Simulation summary

r²SCAN predicts that AlB2-type BaGa2 has a vibrational entropy at 50 K of 22.2 J/(mol K), a vibrational entropy at 100 K of 57.0 J/(mol K), a vibrational entropy at 200 K of 102.9 J/(mol K), a vibrational entropy at 298 K of 131.4 J/(mol K), a vibrational entropy at 600 K of 183.0 J/(mol K) and a vibrational entropy at 1000 K of 221.1 J/(mol K). r²SCAN predicts that HgPdP2O7 (C2/c) has a vibrational entropy at 50 K of 32 J/(mol K), a vibrational entropy at 100 K of 77 J/(mol K), a vibrational entropy at 200 K of 156 J/(mol K), a vibrational entropy at 298 K of 222 J/(mol K), a vibrational entropy at 600 K of 370 J/(mol K) and a vibrational entropy at 1000 K of 498 J/(mol K).